{"compound": "KAgO₂", "space_group": "C2/c", "method": "MS1", "conventional cell volume [Å³]": 325.0, "number of formula units Z": 4}
{"compound": "Nd₄O₄Se₃", "space_group": "Amm2", "method": "r²SCAN+rVV10", "conventional cell volume [Å³]": 436.0, "number of atoms in the cell": 22}